Simulation summary

| Formula | Space group | Theory | Result |
|---|---|---|---|
| Bi3As | Pmm2 | r2SCAN+rVV10 | ⟨V_Bader⟩(Bi) 32.7 Å3; ⟨V_Bader⟩(As) 30.8 Å3 |
| SrLa2Mg | Immm | r2SCAN meta-GGA | ⟨V_Bader⟩(Sr) 25.2 Å3; ⟨V_Bader⟩(La) 43.1 Å3; ⟨V_Bader⟩(Mg) 38.5 Å3 |
| C8H16CdCl4N6O2 | P-1 | r2SCAN+rVV10 | ⟨V_Bader⟩(Cd) 17.7 Å3; ⟨V_Bader⟩(C) 6.9 Å3; ⟨V_Bader⟩(O) 17.8 Å3; ⟨V_Bader⟩(N) 14.1 Å3; ⟨V_Bader⟩(H) 4.9 Å3; ⟨V_Bader⟩(Cl) 33.3 Å3 |
| Fe5Al | Cmmm | r2SCAN meta-GGA | ⟨V_Bader⟩(Fe) 12.9 Å3; ⟨V_Bader⟩(Al) 7.8 Å3 |
| ThRh₂ | P6₃/mmc | r2SCAN meta-GGA | ⟨V_Bader⟩(Th) 19.1 Å3; ⟨V_Bader⟩(Rh) 18.8 Å3 |
| Ba₄GeI₄ | C2/m | r2SCAN+rVV10 | ⟨V_Bader⟩(Ba) 31.2 Å3; ⟨V_Bader⟩(Ge) 53.4 Å3; ⟨V_Bader⟩(I) 58.0 Å3 |
| MnPt₂Au₆ | C2/m | r2SCAN meta-GGA | ⟨V_Bader⟩(Mn) 10.4 Å3; ⟨V_Bader⟩(Pt) 17.8 Å3; ⟨V_Bader⟩(Au) 17.4 Å3 |
| Mg8Cu2Al4Si7 | Pm | r2SCAN meta-GGA | ⟨V_Bader⟩(Mg) 6.4 Å3; ⟨V_Bader⟩(Cu) 19.2 Å3; ⟨V_Bader⟩(Al) 10.5 Å3; ⟨V_Bader⟩(Si) 34.1 Å3 |
| Cs₅OsO₆ | C2/m | r2SCAN meta-GGA | ⟨V_Bader⟩(Cs) 32.8 Å3; ⟨V_Bader⟩(Os) 9.8 Å3; ⟨V_Bader⟩(O) 15.0 Å3 |
| ZrMoSi | I4/mmm | r2SCAN meta-GGA | ⟨V_Bader⟩(Zr) 15.0 Å3; ⟨V_Bader⟩(Mo) 16.0 Å3; ⟨V_Bader⟩(Si) 20.5 Å3 |
| Ca₈Bi₅P | I4̄ | r2SCAN+rVV10 | ⟨V_Bader⟩(Ca) 15.5 Å3; ⟨V_Bader⟩(Bi) 51.2 Å3; ⟨V_Bader⟩(P) 41.4 Å3 |
| Eu₃GaO₆ | Cmc2₁ | r2SCAN meta-GGA | ⟨V_Bader⟩(Eu) 15.1 Å3; ⟨V_Bader⟩(Ga) 9.4 Å3; ⟨V_Bader⟩(O) 14.3 Å3 |
| Y₆Si₂BiSe₃ | C2/m | r2SCAN+rVV10 | ⟨V_Bader⟩(Y) 16.3 Å3; ⟨V_Bader⟩(Si) 34.7 Å3; ⟨V_Bader⟩(Bi) 39.8 Å3; ⟨V_Bader⟩(Se) 33.5 Å3 |
| V₃Mn₈Ga | P3m1 | r2SCAN meta-GGA | ⟨V_Bader⟩(V) 12.1 Å3; ⟨V_Bader⟩(Mn) 13.4 Å3; ⟨V_Bader⟩(Ga) 15.6 Å3 |
| VCuSi₂ | P4/nmm | r2SCAN meta-GGA | ⟨V_Bader⟩(V) 10.0 Å3; ⟨V_Bader⟩(Cu) 11.5 Å3; ⟨V_Bader⟩(Si) 14.3 Å3 |
| KTa₂Te₄ | C2/m | r2SCAN+rVV10 | ⟨V_Bader⟩(K) 23.1 Å3; ⟨V_Bader⟩(Ta) 16.0 Å3; ⟨V_Bader⟩(Te) 37.7 Å3 |
| Y₆Ge₂TeSe₃ | C2/m | r2SCAN+rVV10 | ⟨V_Bader⟩(Y) 16.2 Å3; ⟨V_Bader⟩(Ge) 34.6 Å3; ⟨V_Bader⟩(Te) 37.9 Å3; ⟨V_Bader⟩(Se) 33.0 Å3 |
| LaRh | Pnma | r2SCAN meta-GGA | ⟨V_Bader⟩(La) 22.2 Å3; ⟨V_Bader⟩(Rh) 25.0 Å3 |
| BaZn₂V₂O₈ | R3̄ | r2SCAN meta-GGA | ⟨V_Bader⟩(Ba) 24.0 Å3; ⟨V_Bader⟩(Zn) 8.4 Å3; ⟨V_Bader⟩(V) 7.4 Å3; ⟨V_Bader⟩(O) 13.9 Å3 |
| BaAuZn | Immm | r2SCAN meta-GGA | ⟨V_Bader⟩(Ba) 28.0 Å3; ⟨V_Bader⟩(Au) 32.8 Å3; ⟨V_Bader⟩(Zn) 23.2 Å3 |
| HfZr2Pd4Sb4 | I-42m | r2SCAN meta-GGA | ⟨V_Bader⟩(Hf) 15.0 Å3; ⟨V_Bader⟩(Zr) 15.0 Å3; ⟨V_Bader⟩(Pd) 22.6 Å3; ⟨V_Bader⟩(Sb) 28.9 Å3 |
| Ir₁₁Zn₆B₅ | Pmm2 | r2SCAN meta-GGA | ⟨V_Bader⟩(Ir) 16.6 Å3; ⟨V_Bader⟩(Zn) 10.1 Å3; ⟨V_Bader⟩(B) 6.0 Å3 |
| RbMoF₆ | Immm | r2SCAN+U | ⟨V_Bader⟩(Rb) 27.2 Å3; ⟨V_Bader⟩(Mo) 8.9 Å3; ⟨V_Bader⟩(F) 16.8 Å3 |
| Hf₂Pt₂GaSb | I4̄2d | r2SCAN meta-GGA | ⟨V_Bader⟩(Hf) 14.4 Å3; ⟨V_Bader⟩(Pt) 26.1 Å3; ⟨V_Bader⟩(Ga) 17.1 Å3; ⟨V_Bader⟩(Sb) 24.1 Å3 |